DFT results

Task: estimate the r2SCAN+rVV10 result for orthorhombic Pt₃GeSe₅ (space group #62).
Answer: unit cell volume 773.6 Å³, number of atoms in the cell 36 and volume per atom 21.49 Å³

Q: What does r2SCAN+rVV10 give for tetragonal CsLiZnS₂ (space group #93)?
A: The volume of the conventional unit cell is 463.0 Å³, the number of formula units Z is 4 and the volume per atom is 23.15 Å³.

Task: estimate the r2SCAN result for monoclinic Mg₂Ni₂In₃ (space group #12).
Answer: volume of the unit cell (Z = 2) 261.4 Å³

Q: What does vdW-DF-cx give for wurtzite BeO?
A: The conventional cell volume (4 atoms) is 27.88 Å³.

Task: estimate the LDA result for cubic MgAg₂Al (space group #225).
Answer: unit cell volume 256.0 Å³, number of atoms in the cell 16 and volume per atom 16.00 Å³

Q: What does MACE-MPA-0 (machine-learned potential) give for tetragonal MgAl₂PbO₆ (space group #123)?
A: The conventional cell volume is 107.5 Å³ and the number of formula units Z is 1.

Task: estimate the PBEsol result for CdSe (space group Fm-3m).
Answer: unit-cell volume (8 atoms) 179.0 Å³

Q: What does r2SCAN give for hexagonal YPd₃ (space group #194)?
A: The unit cell volume (8 atoms) is 138.6 Å³.

Task: estimate the r2SCAN result for tetragonal CoIn₂ (space group #123).
Answer: volume of the conventional unit cell (3 atoms) 57.69 Å³

Task: estimate the HSE06 result for CoPtNiGa (space group P4/nmm) (remark: doubtful: it relaxed to a cell whose proportions differ from the given one's by over 8%).
Answer: volume of the conventional unit cell (8 atoms) 104.5 Å³

Q: What does PET-MAD-S 1.6 (machine-learned potential) give for trigonal Lu₂O₂Se (space group #164)?
A: The volume of the unit cell is 80.84 Å³ and the number of formula units Z is 1.

Task: estimate the LDA result for monoclinic K₂CdPbO₄ (space group #10).
Answer: unit cell volume 116.6 Å³ and number of formula units Z 1

Q: What does r2SCAN give for tetragonal Fe₈Zn (space group #139)?
A: The volume of the conventional unit cell (Z = 2) is 214.7 Å³ and the volume per atom is 11.93 Å³.

Task: estimate the revPBE result for hexagonal AuScO₂ (space group #194).
Answer: volume of the conventional unit cell (8 atoms) 115.7 Å³

Task: estimate the r2SCAN+D3(BJ) result for orthorhombic Sr₄SSe₃ (space group #47).
Answer: cell volume 236.2 Å³ and number of formula units Z 1

Q: What does r2SCAN give for monoclinic KTaMoO₆ (space group #9)?
A: The conventional cell volume is 579.2 Å³ and the number of atoms in the cell is 36.